Computed values

MoAlB MAB phase | r2SCAN+rVV10 | net spin moment: 0.00 μB per atom
KCeNiAcO6 (F-43m) | HSE | calculated minimum direct band gap: 2.83 eV
face-centered cubic Ag | GGA-PBE | D(E) averaged from about 0.2 eV below to about 0.2 eV above EF: 0.275 states/eV per atom | average Fermi velocity: 13.93 10⁵ m/s | Hill-averaged shear modulus GH: 27.52 GPa | E_Hill: 75.06 GPa | elastic stiffness constant C11: 111.4 GPa | elastic stiffness constant C12: 81.76 GPa [measured: shear modulus 29 GPa (fcc), Young's modulus 76 GPa (fcc, 293 K), C11 124 GPa (fcc, 298 K), C12 93 GPa (single crystal, 300 K)]
BeTiO3 (beryllium titanium oxide) (C2/m) | HSE | calculated band gap: 3.88 eV